compound, symmetry, method, "ωLO,max [cm-1]"
pretulite (ScPO4), -, r2SCAN, 1203
NaBO4H4, P21/c, r2SCAN and r2SCAN+rVV10, 3784
C8H12FeK2N12, R-3, r2SCAN and r2SCAN+rVV10, 3643
SrRh2O6, P-31m, PBEsol+U, 603
UH12C8O6, P-1, r2SCAN and r2SCAN+rVV10, 3095
Sb2O9S2, P41212, r2SCAN, 1220
Lu2SrO4, Fd-3m, r2SCAN, 557
CoTi(PO4)2, P-1, r2SCAN+U and HSE06, 1300
BaTe3O7, P21/c, r2SCAN, 792
α-CoI2, P-3m1, r2SCAN+U+rVV10 and PBEsol+U, 176
K2SnO3, Pnma, r2SCAN, 713
Mo3VSe8, P-6m2, PBEsol+U, 362
Nd3NS3, Pnma, r2SCAN, 576
TmRbO2, R-3m, r2SCAN, 509
ZnMg2P2, P3m1, r2SCAN, 408
HfAg2F7, C2/c, r2SCAN and HSE06, 545